- PbNi2Cl6 (P-31m): MACE-MPA-0 (machine-learned potential) bulk modulus 41 GPa
- Ru2TiGe (ruthenium titanium germanide) (Fm-3m, cubic), start: HSE06: G0W0@HSE06 least direct gap by G0W0 from HSE06 0.77 eV, excess of the least direct gap over the band gap by G0W0 from HSE06 0.42 eV
- CaSeO3 (P2_1/c, monoclinic): r²SCAN+rVV10 mean electron effective mass 2.30 m_e
- MnSO4·4H2O (P21/c): r²SCAN+U+rVV10 mean Bader charge (Mn) 1.63 e, mean Bader charge (H) 0.64 e, mean Bader charge (S) 4.07 e, mean Bader charge (O) -1.35 e